Calculated properties

compound & symmetry & system & lab value & method & remark & result \\
\hline
WRhNi2 & I4/mmm & - & - & PET-OMat-S (machine-learned potential) & - & E$_{f}$ -0.1 eV/atom \\
Cu$_{6}$ScZn$_{6}$ & Immm, #71 & - & - & r²SCAN & - & plasma energy 4.80 eV; root mean square (RMS) electron velocity on the Fermi surface 5.13 ×10⁵ m/s; electrical resistivity times electron MFP 12.2 ×10⁻¹⁶ Ω m²; minimum plasma energy ħω_p 4.49 eV; max. plasma freq. 4.98 eV; ρλ along the most favorable axis 11.6 ×10⁻¹⁶ Ω m² \\
BeGaO$_{4}$V & Cmcm, #63 & - & - & r2SCAN+U & - & energy above the hull (EAH) 60 meV atom⁻¹; volumetric mass density 4.87 g/cm³ \\
CuNi$_{2}$Zn$_{6}$ & P-3m1, #164 & - & - & r²SCAN & - & color coordinate L* 71; colour parameter a* 6; b* coordinate in CIELAB colour space -14; chroma in the CIE L*a*b* colour space 15 \\
parahopeite (Zn$_{3}$(PO$_{4}$)$_{2}$·4H$_{2}$O) & - & - & - & r²SCAN & - & phosphorus electric field gradient (V$_{zz}$) 1.22 ×10²¹ V/m²; EFG asymmetry parameter η at the P site 0.59 \\
CoPd$_{2}$Ti$_{3}$ & P4/mmm, #123 & - & - & r²SCAN & - & product of resistivity and electron mean free path along the least favourable axis 24.1 ×10⁻¹⁶ Ω m²; charge-current spin polarization P$_{j}$ 15 % \\
Ga$_{3}$Ti$_{5}$Zn & P6$_{3}$/mcm, #193 & - & - & r²SCAN & - & incompressibility 124 GPa \\
B$_{5}$Be$_{6}$Ca$_{3}$FO$_{16}$ & P6$_{3}$/m, #176 & - & - & r²SCAN & - & Pugh's ratio B/G 1.70; compressional wave velocity 9.41 km s⁻¹; transverse speed of sound 5.40 km s⁻¹; Debye velocity 6.00 km s⁻¹; Debye characteristic temperature 869 K; κ$_{min}$ 2.7 W m⁻¹ K⁻¹ \\
VN (vanadium(III) nitride) & I4$_{1}$md, #109 & - & VN (NaCl type, Fm-3m): band gap 0 eV (a metal, no gap) & optB86b-vdW & doubtful: the gap is so narrow that the bands may be crossed or inverted & calculated band gap E$_{g}$ 0.0 eV \\
CrFeCoSn & F-43m & - & - & DFT-LDA & - & magnetic moment 0.8 μB per atom \\
La$_{2}$NiRh$_{3}$Sb$_{4}$ & P-4m2, #115 & - & - & r²SCAN & - & Fermi-level density of states 0.62 per eV per atom \\
Ge$_{2}$Rh$_{4}$Zn & P4/mmm, #123 & Cd$_\text{Zn}$ center, 1/4 substitution & - & GGA-PBEsol & - & substitution energy 1.5 eV \\
LiS$_{5}$Y$_{4}$ & I4/m, #87 & - & - & r²SCAN & - & wavelength of the dip in reflectivity 450 nm; dip reflectivity R$_{dip}$ 4 % \\
P42/nmc HfO2(100) on Fm-3m YN(100), fit 2 & - & - & - & r2SCAN+rVV10 with HSE06 band edges & - & valence band discontinuity ΔE$_{v}$ (positive if higher in HfO$_{2}$) -2.58 eV; conduction band discontinuity ΔE$_{c}$ (positive if higher in HfO$_{2}$) 2.66 eV \\
C$_{16}$H$_{11}$CdIN$_{2}$O & P-1, #2 & - & - & r2SCAN+rVV10 shifted to the HSE06 gap & - & calculated offset of the absorption onset above the band gap 0.02 eV; energy at which direct absorption first reaches 10 per micrometre 2.46 eV; direct optical absorption coefficient α at λ = 589 nm 0.00 per μm; ideal solar cell efficiency for a 0.5 μm thick absorber with direct absorption only 11.8 % \\
LiO$_{5}$SiU & C2/c, #15 & - & - & HSE & - & calculated minimum direct band gap 3.99 eV \\
corundum (aluminum(III) oxide) & - & (V$_\text{Al}$–C$_\text{Al}$) defect complex & - & r²SCAN & C_Al–v_Al(-5) may not be converged & metastable E(5-/6-) - E$_{VBM}$ 6.47 eV \\
beta-Ga2O3 & C2/m & Ca on Ga's site next to Ge on Ga's site & - & HSE & - & E(+/0) - E$_{VBM}$ 0.49 eV; E$_{CBM}$ - E(+/0) 3.69 eV \\
Pb$_{2}$Te$_{3}$ & C2/c, #15 & - & - & r2SCAN and r2SCAN+rVV10 & - & ω$_{LO}$,max 114 cm^-1 \\
MnNi$_{4}$Th & F-43m, #216 & (100)-oriented surface & - & r²SCAN & - & ΔE$_{ads}$ of undissociated N$_{2}$ at the r²SCAN level -0.80 eV \\
Zr2Al & I4/mcm & - & - & r²SCAN & - & lowest q = 0 optical phonon frequency ν$_{opt}$ (minus sign if imaginary) 102.8 cm^-1 \\
Li$_{3}$O$_{4}$U & I4/mmm, #139 & +3% [100] uniaxial strain, lateral dimensions fixed & - & PET-OMat-S (machine-learned potential) & - & lowest q = 0 optical phonon frequency ν$_{opt}$ (minus sign if imaginary) 103.8 cm^-1 \\
Cd$_{7}$Na$_{6}$S$_{10}$ & Cm, #8 & - & - & r²SCAN & - & atomic volume 24 Å³/atom \\
C2H20CuLi2N6O22P6 & P-1 & - & - & r2SCAN+U+rVV10 & - & site-projected magnetic moment of Cu 0.79 μ_B \\
C$_{28}$H$_{32}$MnN$_{10}$O$_{8}$ & P-1, #2 & - & - & r2SCAN+rVV10 & - & magnetic moment 0.1 μB per atom \\
BiCu$_{3}$S$_{4}$ & I-42m, #121 & - & - & r²SCAN & - & unit-cell edge length a 5.470 Å; c-axis length 10.80 Å; volumetric mass density 5.424 g/cm³; ⟨d$_{NN}$⟩ 2.321 Å; average distance from Cu to its 4 nearest neighbors 2.284 Å \\
Al$_{4}$O$_{10}$TiZr & Amm2, #38 & neutral V$_\text{Al}$ center (site 1 of 2), supercell of 48 atoms & - & r2SCAN+D3(BJ)-ATM & doubtful & calculated maximum bandgap in the neighbourhood of the Fermi energy 2.499 eV \\
Ag$_{2}$Au$_{4}$Pd$_{3}$ & C2/m, #12 & - & - & r²SCAN & - & mean Bader effective charge Q$_{B}$ of Pd 0.01 e; mean Bader effective charge Q$_{B}$ of Ag 0.25 e; mean Bader effective charge Q$_{B}$ of Au -0.14 e \\
CuK$_{2}$Se$_{4}$Ta & Fddd, #70 & - & - & r2SCAN+rVV10 & - & Pugh's ratio B/G 2.27; compressional wave velocity 2.81 km s⁻¹; transverse speed of sound 1.48 km s⁻¹; Debye velocity 1.66 km s⁻¹; Debye characteristic temperature 162 K; κ$_{min}$ 0.34 W m⁻¹ K⁻¹ \\
ordered In$_{0.5}$Al$_{0.5}$S & I4/mcm, #140 & - & - & SG4 & - & atomic volume 22 Å³/atom \\
SrLa5F17 & P1 & - & - & r2SCAN shifted to the HSE06 gap & - & energy at which direct absorption first reaches 1 per micrometre 9.02 eV; calculated offset of the absorption onset above the band gap 0.14 eV; energy at which direct absorption first reaches 10 per micrometre 9.22 eV; direct optical absorption coefficient α at λ = 589 nm 0.00 per μm; ideal solar cell efficiency for a 0.5 μm thick absorber with direct absorption only 0.0 % \\
monoclinic hafnium(IV) oxide & - & (Mg$_\text{Hf}$–C$_\text{O}$) defect complex & - & HSE & - & E(2-/4-) - E$_{VBM}$ 3.90 eV; E$_{CBM}$ - E(2-/4-) 1.78 eV \\